Ag1 Al1 O4 Si1 (space group #82) was studied in SevenNet-0+D3(BJ) (machine-learned potential), where its lowest zone-centre optic mode frequency (negative when imaginary) equals 64.65 cm^-1.